Calculated properties

crystal & space group & system & theory & harmonic heat capacity at 298 K by r2SCAN [J/(mol K)] \\
\hline
Ac1 H1 O1 & Pnma & - & r²SCAN, harmonic, at constant volume & 54.6 \\
Be4 C3 Mo1 & P6$_{3}$/mmc & element: Mo & r²SCAN, harmonic, at constant volume & 108.0 \\
B1 Ga1 O4 Sn1 & Pnma & - & r²SCAN, harmonic, at constant volume & 118.3 \\
ordered Mg$_{0.5}$Zn$_{0.5}$Se & Pmn2$_{1}$ & - & r²SCAN+rVV10, harmonic, at constant volume & 46.4 \\
BaMg2F6 & P4/mmm & - & r²SCAN, harmonic, at constant volume & 191.7 \\
ordered ScGa$_{0.5}$Al$_{2.5}$ & P4/mmm & element: Ga & r²SCAN, harmonic, at constant volume & 89.2 \\
MgHgO2 & R-3m & - & r²SCAN, harmonic, at constant volume & 79.6 \\
olivine-type Ca$_{2}$SiSe$_{4}$ & - & - & r²SCAN, harmonic, at constant volume & 161.7 \\
Ba5 In2 Sb6 & Pbam & - & r²SCAN, harmonic, at constant volume & 318 \\
B6 Co1 Sc1 V1 & Pbam & - & r²SCAN, harmonic, at constant volume & 137.7 \\
As1 Mn1 O6 Pt1 & P$\bar{3}$1c & - & r²SCAN, harmonic, at constant volume & 159.3 \\
Ag2 Pt1 & P$\bar{3}$m1 & - & r²SCAN, harmonic, at constant volume & 72.6 \\